DFT results

Ti₃Ag₃Au (space group #63), Cmcm order with 44% unlike pairs by PBEsol+DMFT => electronic heat capacity coefficient γ 23.800 mJ/(mol K²)
(112̄0) CoCu₆Al surface (space group #166), 4.0 Å film by PBEsol+DMFT => electronic heat capacity coefficient γ 35.768 mJ/(mol K²)
Ti3O (space group R-3c), on the lattice of Zr3O by PBEsol+DMFT => electronic heat capacity coefficient γ 9.016 mJ/(mol K²)
Hf₅Ni (space group #10) by PBEsol+DMFT => electronic heat capacity coefficient γ 23.280 mJ/(mol K²)